DFT results

Calculations on a sheet of InSb2S4Cl [C2/m] (1 layer) with PBE+D3(BJ) yield a cleavage energy of 0.50 J/m^2.
With r2SCAN+D3(BJ), we obtain for ordered InTe₀.₅Se₀.₅ [C2/m, no. 12] an effective mass of electrons of 0.19 m₀.
Calculations on AlB2-type LuB2 [P6/mmm] with r2SCAN yield a r2SCAN resistivity of a square wire of width 8 nm at 300 K of 22.0 μΩ-cm.
Calculations on N₆Pa₃Sc [R3̄, no. 148] with r2SCAN yield an atomic volume of 15.1 Å³/atom.
Calculations on CdF₂·2H₂O [C2/m, no. 12] with HSE06 yield a calculated band gap of 5.91 eV.
With r2SCAN, from the optical spectrum, we obtain for Ca₂O₃Y [C2/m, no. 12] a plasma frequency of the conduction electrons of 4.66 eV.
With r2SCAN+rVV10, at 0 K, by one route, we obtain for GaHO₂ [R3m, no. 160] a Psp of 40.2 μC/cm2.
Calculations on carobbiite (FK) (pressure: 3 GPa) with PBEsol yield a calculated Eg (direct) of 6.564 eV. Experimentally, FK (NaCl structure, Fm-3m) at ambient pressure has a band gap of 11.0 eV (approximate value).
With EAM (force field), we obtain for Cu₂MoTi [P6̄m2, no. 187] (remark: doubtful: it relaxed to a cell whose proportions differ from the given one's by over 8%) a lowest q = 0 optical phonon frequency ν_opt (minus sign if imaginary) of 70.22 cm-1.
With LDA+U, we obtain for Cd substituting for Li in antifluorite Li2S [Fm-3m] (1 in 32) a calculated max. energy gap near EF of 2.692 eV and a calculated energy gap between occupied and unoccupied states of 0.078 eV.
With PBE, we obtain for B2 AlIr an atomic volume of 13.8 Å³/atom.
Calculations on cubic BaO₃Sn [Pm3̄m, no. 221] with PW91 yield a calculated band gap of 0.85 eV. Measurements on it find a band gap of 3.1 eV (perovskite).